Calculated properties

1. CuCd2GaS4 (Cm), (11-2) surface: r2SCAN meta-GGA surface energy 0.44 J m-2
2. NiScIO$_6$ (P-31c, trigonal): r2SCAN meta-GGA Sc quadrupolar coupling magnitude 19.8 MHz, maximum scandium nuclear quadrupole resonance (NQR) frequency 4.25 MHz, electric field gradient V$_{zz}$ at I 0.98 ×10²¹ V/m², iodine electric field gradient (EFG) asymmetry parameter 0.00, I quadrupolar coupling magnitude 16.4 MHz, maximum iodine nuclear quadrupole resonance (NQR) frequency 4.91 MHz
3. PrBO$_3$ (C2/c, monoclinic): HSE06 hybrid DFT (remark: 4f levels left out) calculated minimum direct energy gap 6.47 eV
4. Im-3m Li(100) on I41md NbAs(001): r2SCAN+rVV10 shortest distance across the interface 2.51 angstrom
5. ZnIrSbO$_6$ (P4$_2$nm, tetragonal): r2SCAN meta-GGA number of 5p electrons per antimony atom in filled states 1.0, band center ε_5p − E$_{VBM}$ of occupied Sb states -5.71 eV, number of 2p electrons per oxygen atom in filled states 5.0, band center ε_2p − E$_{VBM}$ of occupied O states -3.71 eV
6. rock-salt MgSe (Fm-3m), +3% biaxial strain in the (110) plane: DFT (PBEsol) strain-induced change in total energy 14.73 meV per atom, average in-plane stress (tensile positive) 3.766 GPa
7. Cd$_5$ZnS$_2$Te$_4$ (P3m1, trigonal): DFT-LDA (remark: doubtful: it includes the strain energy of another functional's geometry) heat of formation -0.42 eV atom⁻¹
8. LaPd$_2$Ga (R-3m, rhombohedral): optB86b-vdW DOS within ~0.2 eV of E$_F$ 0.518 states/eV per atom, ⟨v$_F$⟩ 5.539 10⁵ m/s
9. Y$_3$Al$_4$Si$_5$ (R-3m, rhombohedral): r2SCAN meta-GGA modulus of rigidity (G) 48 GPa, E-modulus 120 GPa
10. hexagonal MnBi(10-10)/hexagonal MnSb(10-10) interface: r2SCAN+rVV10 W$_{sep}$ 1.81 J m-2, shortest distance across the interface 2.82 angstrom, work function difference (film minus the substrate) -0.230 eV
11. Ca$_2$CuAu$_4$Si$_3$ (P-4m2, tetragonal): r2SCAN meta-GGA worst-axis resistivity scaling figure of merit ρ$_0$ × λ 25.5 ×10⁻¹⁶ Ω m²
12. Cd5SSeTe3 (R3m), R3m order with 7% unlike pairs: HSE06 hybrid DFT calculated band gap 0.96 eV
13. SrSbF$_5$ (Pbcm, orthorhombic): r2SCAN meta-GGA Fröhlich α (electrons) 4.19, electron polaron binding energy 206 meV, electron-polaron mass m$_{pol}$ 2.0 m0, α$_h$ 9.23, effective longitudinal optical phonon frequency 46 meV
14. BaTiTe$_3$ (P6$_3$/mmc, hexagonal): r2SCAN+rVV10 average Ba Bader charge 1.48 e, average Ti Bader charge 1.48 e, average Te Bader charge -0.99 e
15. Fr2RaP2O6 (R-3m): r2SCAN meta-GGA electric field gradient V$_{zz}$ at O 7.33 ×10²¹ V/m², oxygen electric field gradient (EFG) asymmetry parameter 0.27, O quadrupolar coupling magnitude 4.54 MHz, maximum oxygen nuclear quadrupole resonance (NQR) frequency 1.34 MHz
16. BaPtZnIn (R3m, rhombohedral), +1.5% uniaxial strain along [0001]: HSE06 hybrid DFT DOS within ~0.2 eV of E$_F$ 0.432 states/eV per atom, ⟨v$_F$⟩ 5.398 10⁵ m/s